Formula & Space group & Theory & Remark & Result \\
\hline
AgBiCr$_{2}$O$_{8}$ & I$\bar{4}$ & r²SCAN & - & unit-cell volume 298.8 Å³; number of atoms in the cell 24 \\
Mg$_{2}$CdAuZn$_{4}$ & Pm & GGA-PBEsol & doubtful: it relaxed to a cell whose proportions differ from the given one's by over 8% & cell volume 141.9 Å³; number of atoms in the cell 8; volume per atom 17.73 Å³ \\
SrZnO$_{2}$ (strontium zincate) & R$\bar{3}$m & PET-OMAD-S (machine-learned potential) & - & unit cell volume (hexagonal axes, 12 atoms) 221.3 Å³ \\
ZrTa$_{2}$Zn & P4mm & r²SCAN & - & conventional cell volume 146.2 Å³; number of formula units Z 2; volume per atom 18.27 Å³ \\